trigonal In1 Li1 P1 (P3̄m1) by PET-MAD-S 1.6 (machine-learned potential) => unit cell volume 125.8 Å³, number of formula units Z 2
cubic Sr (Im3̄m) by DFT-LDA => cell volume V 95.28 Å³, number of atoms in the cell 2
rhombohedral C1 Cd1 N2 (R3̄m) by r2SCAN+D3(BJ) => unit cell volume (hexagonal axes) 156.7 Å³, number of formula units Z 3, volume per atom 13.06 Å³
tetragonal Mn1 O6 Os2 (P4₂/mnm) by r2SCAN+U => cell volume 196.0 Å³, number of atoms in the cell 18, volume per atom 10.89 Å³